russellite WBi2O6 / HSE06 / calculated min. direct gap 3.37 eV
C26H24CoN10O4S4 (P-1) / r2SCAN+rVV10 / calculated min. direct gap 0.87 eV
Ba2GeO4 (Pnma) / r2SCAN / calculated min. direct gap 3.50 eV
gold indium chloride AuInCl4 (I-4) / HSE06 / calculated min. direct gap 3.01 eV / calculated Eg (with SOC) 2.69 eV / calculated Eg^dir (with SOC) 2.74 eV
Ni3Mn2TiP6O24 (P1) / HSE06 / calculated min. direct gap 1.34 eV
C12H12Cu2N2O10 (P-1) / r2SCAN+rVV10 / calculated min. direct gap 1.51 eV
pyrochlore Lu2Ge2O7 / HSE06 / calculated min. direct gap 5.49 eV
rubidium thallium iron fluoride Rb2TlFeF6 (P21/c) / r2SCAN+U / calculated min. direct gap 3.07 eV / calculated Eg (with SOC) 3.05 eV